DFT results

BiNiO₆Sb (P4₂nm), at 600 K by r²SCAN+U -> phonon frequency below which 50% of the heat is carried 68 cm^-1, phonon frequency below which 90% of the heat is carried 168 cm^-1
BiO₃Sr (P2₁/c), at 300 K by r²SCAN -> phonon frequency below which 50% of the heat is carried 45 cm^-1, phonon frequency below which 90% of the heat is carried 294 cm^-1
Cu2GaAlTe4 (I-4), at 300 K by r²SCAN+rVV10 -> phonon frequency below which 50% of the heat is carried 32 cm^-1, phonon frequency below which 90% of the heat is carried 73 cm^-1
NiO₇P₂Sr (P2₁/c), at 600 K by r²SCAN+U -> phonon frequency below which 50% of the heat is carried 58 cm^-1, phonon frequency below which 90% of the heat is carried 172 cm^-1
AgO₆TaTe (P-31c), at 600 K by r²SCAN -> phonon frequency below which 50% of the heat is carried 61 cm^-1, phonon frequency below which 90% of the heat is carried 268 cm^-1
Mg2CdZn2Se5 (Imm2), at 300 K by r²SCAN+rVV10 -> phonon frequency below which 50% of the heat is carried 34 cm^-1, phonon frequency below which 90% of the heat is carried 94 cm^-1
CoFeO₁₂Ta₄ (Cmmm), at 600 K by r²SCAN+U -> phonon frequency below which 50% of the heat is carried 74 cm^-1, phonon frequency below which 90% of the heat is carried 287 cm^-1
Ba₂CaN₄W (Fddd), at 300 K by r²SCAN -> phonon frequency below which 90% of the heat is carried 364 cm^-1
Ga₂Se₃TeZn (P1), at 600 K by r²SCAN+rVV10 -> phonon frequency below which 50% of the heat is carried 38 cm^-1, phonon frequency below which 90% of the heat is carried 71 cm^-1
suredaite (PbS₃Sn), at 300 K by r²SCAN+rVV10 -> phonon frequency below which 50% of the heat is carried 32 cm^-1, phonon frequency below which 90% of the heat is carried 120 cm^-1
Al₂Se₂SrTe₂ (Cccm), at 600 K by r²SCAN+rVV10 -> phonon frequency below which 50% of the heat is carried 39 cm^-1, phonon frequency below which 90% of the heat is carried 321 cm^-1
aluminium cyclohexaphosphate (AlO₉P₃), at 600 K by r²SCAN -> phonon frequency below which 50% of the heat is carried 77 cm^-1, phonon frequency below which 90% of the heat is carried 395 cm^-1
P₅Tl (Pmc2₁), at 300 K by r²SCAN -> phonon frequency below which 50% of the heat is carried 129 cm^-1, phonon frequency below which 90% of the heat is carried 288 cm^-1
Ba₂FeInO₅ (Imma), at 300 K by r²SCAN+U -> phonon frequency below which 50% of the heat is carried 53 cm^-1, phonon frequency below which 90% of the heat is carried 273 cm^-1
MnO₈Pd₂Zn₂ (C2/m), at 600 K by r²SCAN -> phonon frequency below which 50% of the heat is carried 62 cm^-1, phonon frequency below which 90% of the heat is carried 187 cm^-1
CLa₂N₂O₂ (P-3m1), at 300 K by r²SCAN -> phonon frequency below which 50% of the heat is carried 71 cm^-1, phonon frequency below which 90% of the heat is carried 148 cm^-1